DFT results

Calculations on Ba$_2$LaCu$_4$O$_8$ (Cmmm, orthorhombic) with r2SCAN yield a volume of the conventional unit cell (Z = 2) of 418.2 Å³. Calculations on Be$_2$Zn (Fd$\bar{3}$m, cubic) with r2SCAN yield a volume of the conventional unit cell (Z = 8) of 235.7 Å³. Calculations on GeSiO$_4$ (P2$_1$, monoclinic) with PET-MAD-S 1.6 (machine-learned potential) yield a volume of the conventional unit cell of 174.2 Å³ and a number of atoms in the cell of 12. Calculations on Ca$_2$OTe (P4/nmm, tetragonal) with MS-B86bl yield a volume of the conventional unit cell of 191.5 Å³ and a number of formula units Z of 2. With r2SCAN, we obtain for Mg$_2$RhIr (Fm$\bar{3}$m, cubic) a volume of the conventional unit cell (Z = 4) of 236.2 Å³ and a volume per atom of 14.76 Å³. Calculations on NbIr3 (Pm-3m) with SCAN yield a volume of the conventional unit cell of 57.25 Å³ and a number of atoms in the cell of 4. With r2SCAN, we obtain for chalcopyrite copper aluminum disulfide (I$\bar{4}$2d, tetragonal) a volume of the conventional unit cell of 293.8 Å³ and a number of formula units Z of 4. With PBEsol, we obtain for Ta$_2$GaSi (P6$_3$/mmc, hexagonal) a volume of the conventional unit cell (Z = 2) of 136.5 Å³. With PET-OMAD-S (machine-learned potential), we obtain for In3AlGa4As8 (Pm) a volume of the conventional unit cell of 395.5 Å³ and a number of formula units Z of 1. Calculations on Cu$_3$AgCd$_2$Si$_2$S$_4$Te$_4$ (C2, monoclinic) with PBEsol yield a volume of the conventional unit cell (32 atoms) of 750.8 Å³. Calculations on CdZn$_4$Se$_5$ (I$\bar{4}$m2, tetragonal) with PET-MAD-S 1.6 (machine-learned potential) yield a volume of the conventional unit cell (20 atoms) of 477.2 Å³. With WC, we obtain for NaCdP (F-43m) a volume of the conventional unit cell (Z = 4) of 256.4 Å³.